We ran HSE06 on MnKCs2F6 [I4/mmm] and found that its calculated least direct gap is 3.60 eV. We ran Boltzmann equation in r²SCAN+U on NaAgCu2O4 [P-1] and found that its share of the lattice thermal conductivity that is tunnelling between modes at 300 K by the Boltzmann equation in r2SCAN+U is 2.16 % and its mean width of the phonons, as a share of their frequency, in r2SCAN+U at 300 K is 1.5 %. When Lu6Mn23 [Fm-3m] is calculated with r2SCAN, the field gradient Vzz (Lu) is 11.0 ×10²¹ V/m², the field gradient's asymmetry (Lu) is 0.00, the quadrupole coupling size (Lu) is 925 MHz and the highest NQR line (Lu) is 198 MHz. When ZrRu2Si [Fm-3m] (temp. 300 K) is calculated with r2SCAN, the frequency below which heat is carried (50%) is 134 cm-1 and the frequency below which heat is carried (90%) is 220 cm-1. When ZnCuHfSc [P4mm] is calculated with r2SCAN, the nearest neighbours (Hf–Cu) is 2.78 Å, the nearest neighbours (Sc–Cu) is 2.82 Å and the nearest neighbours (Hf–Zn) is 2.85 Å. We ran HSE06 on C(i) in amorphous SrTiO3 (mean of the individual site values) (remark: this method failed its lab check; a learned potential made the glass) and found that its transition level above valence band (+4/+3) is 3.30 eV, its transition level below conduction band (+4/+3) is 1.51 eV, its transition level above valence band (+3/+2) is 2.19 eV, its transition level below conduction band (+3/+2) is 2.62 eV, its transition level above valence band (+2/+1) is 3.76 eV and its transition level below conduction band (+2/+1) is 1.04 eV. We ran r2SCAN on YNbP2O12S [Cc] and found that its energy above hull is 42 meV/atom, its cohesive energy is 5.74 eV/atom and its density is 2.95 g/cm³. We ran r2SCAN on Zn3ZrHf [Cmcm] and found that its states at Fermi level with spin-orbit coupling is 0.70 per eV per atom and its cohesive energy with spin-orbit coupling is 3.50 eV/atom. When NaY(PO4)F [C2/m] is calculated with r2SCAN, the mean Bader basin volume (Na) is 8.6 Å³, the mean Bader basin volume (Y) is 11.8 Å³, the mean Bader basin volume (P) is 2.7 Å³, the mean Bader basin volume (O) is 14.9 Å³ and the mean Bader basin volume (F) is 13.6 Å³. When CuEuAs [P63/mmc] is calculated with r2SCAN (remark: without LO-TO splitting), the top optical phonon is 220 cm⁻¹. We ran r²SCAN+U shifted to the HSE06 gap on CrAl2F9 [P-3m1] and found that its onset of direct absorption at 1 per μm is 6.92 eV, its calculated onset above band gap is 1.16 eV, its onset of direct absorption at 10 per μm is 8.42 eV, its direct absorption at 589 nm is 0.00 per μm and its efficiency of an ideal solar cell 0.5 μm thick by direct absorption is 0.0 %. When BeGeN2 [Pna21] is calculated with r2SCAN (remark: without LO-TO splitting), the top optical phonon is 823 cm⁻¹. We ran LDA on the (110) Au2Zr3Hf surface [P4mm] (4.6 Å thick) and found that its density of states within about 0.2 eV of the Fermi level is 1.468 states/eV per atom. When an ultrathin sheet of Ga2SeS [Pm] (layer number N = 1) is calculated with r²SCAN+D3(BJ), the mean distance to the nearest neighbour is 2.362 Å, the height between the outermost atoms is 4.825 Å, the lattice constant a is 3.668 Å and the lattice constant b is 6.343 Å. We ran r2SCAN on BaCaAl4O8 [Imm2] and found that its electronic permittivity is 2.91, its ionic permittivity is 6.93, its refractive index is 1.71, its birefringence is 0.016, its reflectance below the gap is 0.068 and its electronic polarisability is 17.1 Å³ per formula unit. We ran r²SCAN+rVV10 on CsEuVS4 [P21/m] and found that its site moments (Eu) is 6.68 μB and its site moments (V) is 0.23 μB.